Crystal & Space group & Case & Functional & σ$_{BEEF}$-vdW(ΔE$_{ads}$(H)) [eV] & BEEF-vdW ensemble standard deviation of the CO adsorption energy [eV] & Standard deviation of E$_{ads}$(H) − E$_{ads}$(CO) over the BEEF-vdW ensemble [eV] \\
\hline
GaPd$_{2}$Mg & P6$_{3}$/mmc, #194 & (0001) surface & the study of adsorption in BEEF-vdW (on RPBE's structures) & 0.12 & 0.15 & 0.16 \\